Calculated properties

- Fddd TiSi2(111) on Pm-3m KTaO3(110): r2SCAN+rVV10 with HSE06 band edges (remark: this method failed a lab check: a barrier's change between two metals on one substrate) Schottky barrier height for electrons -0.23 eV, Schottky barrier height for holes 3.66 eV
- Ag3Ni3PtO8 (space group C2/m): r2SCAN+U magnetization M 0.20 μB per atom
- Sc6IrO12 (space group R-3), interstitial F: r²SCAN excess volume of the cell with one added F atom over the pristine cell 9.4 Å^3, ΔM_tot of the cell on adding one F atom 1 Bohr magnetons
- glassy Ge0.23Sb0.37Te0.4: r2SCAN+rVV10 (remark: a learned potential made the glass) mass per unit volume 5.802 g cm⁻³, Young's modulus 26.925 GPa, mean coordination number (MCN) 2.938, average bond length d_avg 2.785 Å, formation energy E_f 0.068 eV atom⁻¹
- Rb3LiCe2S6 (space group C2/m): r2SCAN+rVV10 E_form -1.80 eV atom⁻¹
- LiLa2WO6 (space group P21/c): r2SCAN+U lithium electric field gradient (V_zz) -0.052 ×10²¹ V/m², asymmetry parameter η of the Li EFG tensor 0.96, magnitude of the Li quadrupole coupling constant 0.051 MHz, position of the highest-frequency peak in the lithium NQR spectrum 0.029 MHz, lanthanum electric field gradient (V_zz) -11.3 ×10²¹ V/m², asymmetry parameter η of the La EFG tensor 0.43
- La8Co2Ru (space group C2/m): r²SCAN reflectance at a wavelength of 450 nm 57 %, reflectance at a wavelength of 550 nm 59 %, reflectance at a wavelength of 633 nm 61 %, reflectance at a wavelength of 650 nm 62 %
- TaCr3Al2C2 (space group P3m1): r²SCAN largest on-site spin moment (sphere-integrated) 1.53 Bohr magnetons
- K2Na2HgAs2(11-20) surface (space group R-3m), t_film = 13.3 Å: HSE06 surface ionization potential (IP) 3.50 eV
- La2ScZrSb4 (space group P2/m): r2SCAN+rVV10 partial DOS of La 5d states at E_F per eV and La atom 0.35, partial DOS of La 4f states at E_F per eV and La atom 0.077, partial DOS of Sc 3d states at E_F per eV and Sc atom 0.31, partial DOS of Zr 4d states at E_F per eV and Zr atom 0.82, partial DOS of Sb 5s states at E_F per eV and Sb atom 0.003, partial DOS of Sb 5p states at E_F per eV and Sb atom 0.091
- α-ThSi2-type LaGe2(103) surface (space group I41/amd), top layer Ge, then LaGe: r²SCAN half the trace of the surface stress tensor (tensile positive) 1.3 N/m
- kyanite-type Al2GeO5 (space group P-1): r²SCAN mean atomic volume 9.7 Å³/atom
- KTl2InBr4 (space group P2/m): DD-r2SCANH computed electronic band gap 3.28 eV
- SrLaAg2P2 (space group P-3m1): r²SCAN ρλ figure of merit for c-axis transport 85.90 10⁻¹⁶ Ω m²
- Li2HgZrF8 (space group I-4): r2SCAN shifted to the HSE06 gap ordinary refractive index at 589 nm 1.58, index of refraction for c-polarized light (589 nm) 1.60
- Ba2CdAs2 (space group Ibam): GLLB-SC m_e* 0.55 m0